{"formula": "tetragonal Na2PtH4", "sg": "I4/mmm, No. 139", "xc": "a thermal average over PBEsol's bands (fitted to HSE06's, with spin-orbit coupling)", "hole conductivity effective mass (HSE06 bands) [m0]": 3.101}
{"formula": "BeICl", "sg": "Cmmm", "case": "carriers: holes", "xc": "a thermal average over PBEsol's bands (fitted to HSE06's, with spin-orbit coupling)", "hole conductivity effective mass (HSE06 bands) [m0]": 1.455}